Computed values

TiRuTeO7 [P-1]; r2SCAN+rVV10; unit cell volume (Z = 2): 215.8 Å³
TlI2 [P-3m1]; r2SCAN+rVV10; unit cell volume: 115.9 Å³; number of atoms in the cell: 3
BaCaSc2F10 [I4/mmm]; DFT (r2SCAN); unit cell volume (56 atoms): 693.8 Å³
Sr3GeNb2O10 [Cmcm]; DFT (r2SCAN); unit cell volume: 828.2 Å³; number of formula units Z: 4